Computed values

| Crystal | Symmetry | Theory | Result |
|---|---|---|---|
| VMn₂NiP₂ | Pmc2₁ | r²SCAN | energy above hull (E_hull) 16 meV/atom; E_coh per atom 4.44 eV/atom; total density of states (TDOS) at E_F 0.14 per eV per atom; bare Sommerfeld coefficient 1.98 mJ/(mol K²); ρ_calc 6.37 g/cc |
| Mg₈PdPt₂ | Immm | r²SCAN | energy above hull (E_hull) 34 meV/atom; E_coh per atom 3.21 eV/atom; total density of states (TDOS) at E_F 0.30 per eV per atom; bare Sommerfeld coefficient 7.9 mJ/(mol K²); ρ_calc 5.73 g/cc; spin-orbit-corrected formation energy per atom -0.547 eV/atom |
| YNiCuIn | F4̄3m | r²SCAN | energy above hull (E_hull) 100 meV/atom; E_coh per atom 4.10 eV/atom; total density of states (TDOS) at E_F 0.64 per eV per atom; bare Sommerfeld coefficient 6.00 mJ/(mol K²); ρ_calc 7.76 g/cc |
| Nb₂AuIn | I4/mmm | r²SCAN | energy above hull (E_hull) 17 meV/atom; E_coh per atom 4.85 eV/atom; total density of states (TDOS) at E_F 0.67 per eV per atom; bare Sommerfeld coefficient 6.36 mJ/(mol K²); ρ_calc 11.34 g/cc; spin-orbit-corrected formation energy per atom -0.200 eV/atom |
| La₃RhPt₈ | R3̄m | r²SCAN | energy above hull (E_hull) 11 meV/atom; E_coh per atom 6.20 eV/atom; total density of states (TDOS) at E_F 0.74 per eV per atom; bare Sommerfeld coefficient 20.9 mJ/(mol K²); ρ_calc 15.03 g/cc; spin-orbit-corrected formation energy per atom -0.953 eV/atom |
| ZnFe(PO₄)₂ | P2₁/m | r2SCAN+U | energy above hull (E_hull) 101 meV/atom; total density of states (TDOS) at E_F 0.25 per eV per atom; bare Sommerfeld coefficient 7.0 mJ/(mol K²); ρ_calc 3.78 g/cc |
| Ba₄Mn₃ScO₁₂ | R3̄m | r²SCAN | energy above hull (E_hull) 6 meV/atom; E_coh per atom 5.57 eV/atom; total density of states (TDOS) at E_F 0.21 per eV per atom; bare Sommerfeld coefficient 10.0 mJ/(mol K²); ρ_calc 5.99 g/cc |
| MnFe₆Ge₆ | P6/mmm | r²SCAN | energy above hull (E_hull) 37 meV/atom; E_coh per atom 4.23 eV/atom; total density of states (TDOS) at E_F 0.40 per eV per atom; bare Sommerfeld coefficient 12.2 mJ/(mol K²); ρ_calc 7.76 g/cc |
| ScHf3Zr6 | C2/m | r²SCAN | energy above hull (E_hull) 72 meV/atom; E_coh per atom 5.68 eV/atom; total density of states (TDOS) at E_F 0.91 per eV per atom; bare Sommerfeld coefficient 21.5 mJ/(mol K²); ρ_calc 8.12 g/cc; spin-orbit-corrected formation energy per atom 0.044 eV/atom |
| BaSr₂PdO₅ | Immm | r²SCAN | energy above hull (E_hull) 28 meV/atom; E_coh per atom 4.91 eV/atom; total density of states (TDOS) at E_F 0.12 per eV per atom; bare Sommerfeld coefficient 2.43 mJ/(mol K²); ρ_calc 6.03 g/cc |
| Sc2Zn2In | P4/mbm | r²SCAN | energy above hull (E_hull) 9 meV/atom; E_coh per atom 3.14 eV/atom; total density of states (TDOS) at E_F 0.55 per eV per atom; bare Sommerfeld coefficient 6.45 mJ/(mol K²); ρ_calc 5.78 g/cc |
| Ca₅La | P4/mmm | r²SCAN | energy above hull (E_hull) 34 meV/atom; E_coh per atom 2.36 eV/atom; total density of states (TDOS) at E_F 1.10 per eV per atom; bare Sommerfeld coefficient 15.60 mJ/(mol K²); ρ_calc 2.21 g/cc |
| CaRhGe₂ | Cmcm | r²SCAN | energy above hull (E_hull) 88 meV/atom; E_coh per atom 4.48 eV/atom; total density of states (TDOS) at E_F 0.40 per eV per atom; bare Sommerfeld coefficient 3.80 mJ/(mol K²); ρ_calc 6.35 g/cc |
| Zr₄NiPd | P4/mcc | r²SCAN | energy above hull (E_hull) 5 meV/atom; E_coh per atom 5.64 eV/atom; total density of states (TDOS) at E_F 1.00 per eV per atom; bare Sommerfeld coefficient 14.22 mJ/(mol K²); ρ_calc 7.62 g/cc |
| Zr₅Pb₃Si | P6₃/mcm | r²SCAN | energy above hull (E_hull) 0.0 meV/atom; E_coh per atom 5.19 eV/atom; total density of states (TDOS) at E_F 0.58 per eV per atom; bare Sommerfeld coefficient 12.42 mJ/(mol K²); ρ_calc 9.26 g/cc; spin-orbit-corrected formation energy per atom -0.580 eV/atom |
| La₆GeSi₂ | Immm | r²SCAN | energy above hull (E_hull) 55 meV/atom; E_coh per atom 4.69 eV/atom; total density of states (TDOS) at E_F 0.90 per eV per atom; bare Sommerfeld coefficient 19.17 mJ/(mol K²); ρ_calc 5.95 g/cc |
| Pd8In2Ga | Immm | r²SCAN | energy above hull (E_hull) 72 meV/atom; E_coh per atom 4.15 eV/atom; total density of states (TDOS) at E_F 0.29 per eV per atom; bare Sommerfeld coefficient 7.6 mJ/(mol K²); ρ_calc 10.74 g/cc |
| Na₃Pt₉B₅ | Cmcm | r²SCAN | energy above hull (E_hull) 0.0 meV/atom; E_coh per atom 5.50 eV/atom; total density of states (TDOS) at E_F 0.12 per eV per atom; bare Sommerfeld coefficient 4.9 mJ/(mol K²); ρ_calc 12.92 g/cc; spin-orbit-corrected formation energy per atom -0.451 eV/atom |
| Y2Cu3GaGe4 | P-4m2 | r²SCAN | energy above hull (E_hull) 71 meV/atom; E_coh per atom 4.29 eV/atom; total density of states (TDOS) at E_F 0.14 per eV per atom; bare Sommerfeld coefficient 3.4 mJ/(mol K²); ρ_calc 6.98 g/cc |
| Y₂Pt₄In₃Si | P4̄m2 | r²SCAN | energy above hull (E_hull) 229 meV/atom; E_coh per atom 5.07 eV/atom; total density of states (TDOS) at E_F 0.32 per eV per atom; bare Sommerfeld coefficient 7.6 mJ/(mol K²); ρ_calc 10.78 g/cc; spin-orbit-corrected formation energy per atom -0.773 eV/atom |
| V4Mn5Ga | P4/mmm | r²SCAN | energy above hull (E_hull) 16 meV/atom; E_coh per atom 4.01 eV/atom; total density of states (TDOS) at E_F 0.35 per eV per atom; bare Sommerfeld coefficient 8.2 mJ/(mol K²); ρ_calc 6.65 g/cc |
| BaPd4Si2 | P42/mnm | r²SCAN | energy above hull (E_hull) 131 meV/atom; E_coh per atom 4.57 eV/atom; total density of states (TDOS) at E_F 0.64 per eV per atom; bare Sommerfeld coefficient 10.57 mJ/(mol K²); ρ_calc 8.23 g/cc |
| Y₄GeAsSe₂ | P2/m | r²SCAN | energy above hull (E_hull) 0.0 meV/atom; E_coh per atom 5.36 eV/atom; total density of states (TDOS) at E_F 0.22 per eV per atom; bare Sommerfeld coefficient 4.08 mJ/(mol K²); ρ_calc 5.55 g/cc |
| Mg5NiPd4 | P4/mmm | r²SCAN | energy above hull (E_hull) 16 meV/atom; E_coh per atom 3.55 eV/atom; total density of states (TDOS) at E_F 0.30 per eV per atom; bare Sommerfeld coefficient 7.1 mJ/(mol K²); ρ_calc 6.58 g/cc |
| BaCaNiGa | R3m | r2SCAN+rVV10 | energy above hull (E_hull) 90 meV/atom; E_coh per atom 3.35 eV/atom; total density of states (TDOS) at E_F 0.93 per eV per atom; bare Sommerfeld coefficient 8.76 mJ/(mol K²); ρ_calc 4.12 g/cc |
| La5Mg24 | I-43m | r²SCAN | energy above hull (E_hull) 67 meV/atom; E_coh per atom 2.15 eV/atom; total density of states (TDOS) at E_F 0.73 per eV per atom; bare Sommerfeld coefficient 49.9 mJ/(mol K²); ρ_calc 2.80 g/cc |
| Ba₆SrIr | C2/c | r²SCAN | energy above hull (E_hull) 0.0 meV/atom; E_coh per atom 2.81 eV/atom; total density of states (TDOS) at E_F 0.79 per eV per atom; bare Sommerfeld coefficient 14.88 mJ/(mol K²); ρ_calc 3.96 g/cc; spin-orbit-corrected formation energy per atom -0.149 eV/atom |
| Au₈Zn₃ | C2/m | r²SCAN | energy above hull (E_hull) 14 meV/atom; E_coh per atom 3.03 eV/atom; total density of states (TDOS) at E_F 0.24 per eV per atom; bare Sommerfeld coefficient 6.2 mJ/(mol K²); ρ_calc 16.12 g/cc; spin-orbit-corrected formation energy per atom -0.148 eV/atom |
| La3Fe8B6 | Fmmm | r²SCAN | energy above hull (E_hull) 121 meV/atom; E_coh per atom 5.23 eV/atom; total density of states (TDOS) at E_F 0.30 per eV per atom; bare Sommerfeld coefficient 12.1 mJ/(mol K²); ρ_calc 7.10 g/cc |
| Sc₆PdSb₂ | P6̄2m | r²SCAN | energy above hull (E_hull) 28 meV/atom; E_coh per atom 4.50 eV/atom; total density of states (TDOS) at E_F 0.72 per eV per atom; bare Sommerfeld coefficient 15.21 mJ/(mol K²); ρ_calc 5.06 g/cc; spin-orbit-corrected formation energy per atom -0.791 eV/atom |
| Zr6Co2Pd | Immm | r²SCAN | energy above hull (E_hull) 63 meV/atom; E_coh per atom 5.54 eV/atom; total density of states (TDOS) at E_F 0.89 per eV per atom; bare Sommerfeld coefficient 18.90 mJ/(mol K²); ρ_calc 7.36 g/cc |
| Pt₁₂Ga₃Ge | P4/mmm | r²SCAN | energy above hull (E_hull) 27 meV/atom; E_coh per atom 5.45 eV/atom; total density of states (TDOS) at E_F 0.53 per eV per atom; bare Sommerfeld coefficient 20.2 mJ/(mol K²); ρ_calc 18.17 g/cc; spin-orbit-corrected formation energy per atom -0.384 eV/atom |